{"formula": "TiTaCo6", "sg": "P4/mmm", "xc": "RPBE", "unit cell volume (8 atoms) [Å³]": 96.22}